{"compound": "Cl6Te4Zr", "space_group": "P-1, No. 2", "method": "r²SCAN+rVV10", "mean Bader charge (Zr) [e]": 2.45, "mean Bader charge (Te) [e]": 0.38, "mean Bader charge (Cl) [e]": -0.66}
{"compound": "monoclinic HfO2", "system": "Cu_i-Sc_Hf associate", "method": "PBE0", "transition level above valence band (+2/+1) [eV]": 1.25, "transition level above valence band (+1/0) [eV]": 3.18, "transition level above valence band (0/-2) [eV]": 5.44}
{"compound": "CeNaSeTe", "space_group": "R3m, No. 160", "method": "r²SCAN+rVV10", "energy above hull [meV/atom]": 11, "cohesive energy [eV/atom]": 4.42, "density [g/cm³]": 5.06, "formation energy with spin-orbit coupling [eV/atom]": -1.742}
{"compound": "Mg3Zn11O14", "space_group": "P3", "method": "hybrid DFT (HSE06)", "calculated least direct gap [eV]": 3.04}
{"compound": "Al3Au7Ca2", "space_group": "P2/m, No. 10", "method": "DFT (r2SCAN)", "energy of formation [eV/atom]": -0.59}
{"compound": "Ag2AuPd3", "space_group": "P21/m, No. 11", "method": "DFT (r2SCAN)", "electrons per atom (filled shells, Pd 4d)": 9.4, "band centre from the Fermi level (filled shells, Pd 4d) [eV]": -2.01, "electrons per atom (filled shells, Ag 4d)": 9.8, "band centre from the Fermi level (filled shells, Ag 4d) [eV]": -4.24, "electrons per atom (filled shells, Au 5d)": 9.7, "band centre from the Fermi level (filled shells, Au 5d) [eV]": -3.99}
{"compound": "As2Ba6K3O3Sb", "space_group": "C2/m, No. 12", "method": "hybrid DFT (HSE06)", "mean distance from the As site to its 12 nearest neighbours [Å]": 3.725}
{"compound": "AuCa2Cu", "space_group": "Amm2, No. 38", "method": "HSEsol+SOC", "calculated band gap [eV]": 0.00}
{"compound": "Cu5Si", "space_group": "P-62m, No. 189", "system": "-2% uniaxial strain parallel to [11-20]", "method": "DFT (PBEsol)", "remark": "without LO-TO splitting", "top optical phonon [cm-1]": 296}
{"compound": "HRbS", "space_group": "Cmcm, No. 63", "system": "-1% isotropic strain within the (001) plane", "method": "DFT (PBEsol)", "static permittivity": 6.3}
{"compound": "IrCuSn2", "space_group": "P-3m1", "method": "DFT (r2SCAN)", "mean Bader charge (Ir) [e]": -1.15, "mean Bader charge (Cu) [e]": -0.10, "mean Bader charge (Sn) [e]": 0.63}
{"compound": "Cl3MoO", "space_group": "P21/c, No. 14", "method": "r²SCAN+U+rVV10", "Neel temperature [K]": 7.1, "mean field temperature [K]": 14, "Curie Weiss temperature [K]": 13, "magnon bandwidth [meV]": 14, "fastest magnon speed [km/s]": 0.80, "slowest magnon speed [km/s]": 0.33}